{"compound": "TaRuFeAl", "space_group": "F4̄3m", "method": "optB88-vdW", "bulk elastic modulus [GPa]": 231}
{"compound": "Ti8Bi2Sb", "space_group": "C2/m", "method": "r2SCAN", "mean Ti Bader volume [Å3]": 14.9, "mean Bi Bader volume [Å3]": 29.7, "mean Sb Bader volume [Å3]": 28.1}
{"compound": "Ga2Se2S", "space_group": "Cc", "method": "r2SCAN with spin–orbit coupling", "Seebeck coefficient at zero doping and 900 K with 1/τ(E) ∝ DOS(E) [μV K⁻¹]": -883}
{"compound": "Sr₂YSbO₆", "space_group": "P2₁/c", "system": "free carriers (electrons)", "method": "HSE06 with spin–orbit coupling", "Seebeck coefficient S at room temperature and doping concentration 1e+18 cm⁻³ [μV K⁻¹]": -382, "Seebeck coefficient S at room temperature and doping concentration 1e+19 cm⁻³ [μV K⁻¹]": -194, "Seebeck coefficient S at room temperature and doping concentration 1e+20 cm⁻³ [μV K⁻¹]": -61, "Seebeck coefficient S at room temperature and doping concentration 1e+21 cm⁻³ [μV K⁻¹]": -39}
{"compound": "elpasolite Rb₂NaGaF₆", "method": "HSE06", "computed E_g (direct) [eV]": 8.67, "computed band gap in the presence of spin-orbit coupling [eV]": 8.66}
{"compound": "Ti2PdCu2Zn2", "space_group": "R-3m", "method": "r2SCAN", "volume per atom [A^3/atom]": 14}
{"compound": "SrCaAg₂AsP", "space_group": "P3m1", "system": "periodic 1/1 multilayer", "method": "AM05", "ΔH_f [eV atom⁻¹]": -0.8}
{"compound": "RhSbO₄", "space_group": "I4₁md", "system": "free carriers (electrons)", "method": "r2SCAN with spin–orbit coupling", "remark": "The undoped crystal's own electrons and holes change the coefficient by 10 μV/K or more up to 10¹⁹ per cm³ at 900 K, and the second set's often at heavier doping and lower temperature too. Those values hang on the gap, and on giving electrons and holes the same relaxation time. r2SCAN usually makes a gap too narrow. HSE06 gives these bands a gap of 1.98 eV", "largest ratio of power factor to scattering time at room temperature with a thermopower of at least 100 μV/K in magnitude [×10¹⁰ W/(m K² s)]": 2.9, "largest ratio of power factor to scattering time at 600 K with a thermopower of at least 100 μV/K in magnitude [×10¹⁰ W/(m K² s)]": 8.7}
{"compound": "Ta₃VCo₂", "space_group": "Fmm2", "method": "PBEsol", "computed band-gap energy [eV]": 0.0}
{"compound": "Cs₃Ag₂O₄", "space_group": "Cmcm", "method": "r2SCAN", "principal EFG component V_zz at the O site [×10²¹ V/m²]": -10.6, "O quadrupolar asymmetry parameter η_Q": 0.77, "magnitude of the O quadrupole coupling constant [MHz]": 6.54, "highest nuclear quadrupole resonance frequency of oxygen [MHz]": 1.80}
{"compound": "MnCl2·H2O", "space_group": "Pnma", "system": "neutral Mn vacancy, Mn-rich", "method": "r2SCAN+U+rVV10", "energy of formation [eV]": 5.5}
{"compound": "Ca₂Ni₃Zn", "space_group": "P6₃/mmc", "method": "r2SCAN", "3d-projected electron count per Ni site in the occupied bands": 9.1, "occupied Ni 3d band center relative to the Fermi level [eV]": -1.52, "3d-projected electron count per Zn site in the occupied bands": 10, "occupied Zn 3d band center relative to the Fermi level [eV]": -7.37}